DFT results

Task: estimate the DFT (r2SCAN) result for SrCuSn3 [I4mm].
Answer: unscreened Drude plasma energy 5.11 eV, minimum principal-axis bare plasma energy ħω_p,min 2.28 eV, lowest plasmon frequency 12.37 eV, fraction of incident sunlight absorbed by an opaque specimen 37 %, visible light transmittance of a 10 nm film 18 % and hyperbolic spectral bandwidth Δ(ħω) 0.00 eV

Q: What does DFT (r2SCAN) give for hexagonal Ti10In3Sb3 [P-62m]?
A: The unscreened Drude plasma energy is 1.95 eV, the minimum principal-axis bare plasma energy ħω_p,min is 1.54 eV, the lowest plasmon frequency is 16.50 eV, the plasmonic quality factor −ε1/ε2 at 633 nm is 0.16, the fraction of incident sunlight absorbed by an opaque specimen is 46 % and the visible light transmittance of a 10 nm film is 30 %.